Computed values

formula & symmetry & method & result \\
\hline
K$_{4}$SrSe$_{2}$F$_{2}$ & P4/mmm & SevenNet-l3i5+D3(BJ) (machine-learned potential) & volume of the unit cell 346.0 Å³; number of formula units Z 1 \\
InZr$_{2}$TiN$_{5}$ & Cmc2$_{1}$ & DFT (r2SCAN) & cell volume 422.3 Å³; number of formula units Z 4; volume per atom 11.73 Å³ \\